formula & symmetry & method & lowest optical phonon frequency at Γ (imaginary shown as negative) [1/cm] \\
\hline
monoclinic GaO4Sb & P2/c, #13 & r²SCAN & 166.1 \\
Ru2NiAl3 & P4/mmm & HSE06 & 122.2 \\